niobium tungsten selenide (Nb3WSe8) (space group Cm) | r2SCAN+rVV10 | interlayer slip barrier per unit area: 1.69 meV/Å^2 | interlayer slip barrier (harder-to-shear interface if there are two): 1.69 meV/Å^2
ditin trioxide (Sn2O3) (space group R-3) | optB86b-vdW | interlayer slip barrier per unit area: 2.26 meV/Å^2
Nb3C2Se2 (space group P63mc) | r2SCAN+rVV10 | interlayer slip barrier per unit area: 1.49 meV/Å^2 | interlayer slip barrier (harder-to-shear interface if there are two): 1.49 meV/Å^2
YC (space group C2/m) | rev-vdW-DF2 | interlayer slip barrier per unit area: 9.80 meV/Å^2 | interlayer slip barrier (harder-to-shear interface if there are two): 9.80 meV/Å^2